compound; space group; system; method; remark; result
Ta2AlC(0001) on a Ba2NF(0001) substrate; -; -; r2SCAN+rVV10; this method failed a lab check: work of separation; work of separation 1.36 J/m²
CuSnBi; R-3m; -; rVV10; -; bulk modulus 54 GPa
PdIn8Sn2; C2/m; -; DFT-r2SCAN; -; calculated band gap 0.0 eV
Fm-3m ZrN(100) on R-3m Bi2Te3(0001); -; -; r2SCAN+rVV10; -; shortest distance across 3.12 Å
Rb4NaMg3F12; Im-3m; -; DFT-r2SCAN; -; "field gradient Vzz (Rb) 0.18 ×10²¹ V/m²; field gradient's asymmetry (Rb) 0.00; quadrupole coupling size (Rb) 0.568 MHz; highest NQR line (Rb) 0.284 MHz; field gradient Vzz (Na) 0.00 ×10²¹ V/m²; field gradient Vzz (Mg) -2.30 ×10²¹ V/m²"
NaFe2Mo2O8(OH)·H2O; Cm; -; DFT-HSE06; -; calculated least direct gap 2.74 eV
Ag2B2SeS3; C2; holes; r2SCAN + spin-orbit coupling; -; "highest power factor over relaxation time (300 K) 23 ×10¹⁰ W/(m K² s); highest power factor over relaxation time (600 K) 56 ×10¹⁰ W/(m K² s); highest power factor over relaxation time (900 K) 77 ×10¹⁰ W/(m K² s)"
K2Mg2AsP; P4mm; O atom occupying an As lattice site; DFT-HSE06; -; "transition level above valence band (+1/0) 1.74 eV; transition level below conduction band (+1/0) 0.53 eV"
Hf6FeGa2; P-62m; -; DFT-r2SCAN; -; "shear modulus 57.8 GPa; Young's modulus 149 GPa; Poisson ratio 0.29; density 12.2 g/cm³; hydrostatic bulk modulus 118 GPa; universal anisotropy index 0.41"
WMoS4; -; neutral antisite S on the Mo sublattice in a sheet, supercell of 24 atoms; DFT (LDA); -; electron affinity 5.1 eV
AlPSe2S2; P222; -; r2SCAN+rVV10 shifted to the HSE06 gap; -; "refractive index at long wavelengths 2.17; electronic permittivity 4.73; refractive index at 589 nm 2.27; birefringence at long wavelengths 0.113; birefringence at 589 nm 0.121; onset of direct absorption at 1 per μm 2.97 eV"
CuSc2Se4; Fd-3m; -; DFT-r2SCAN; -; bulk modulus 69 GPa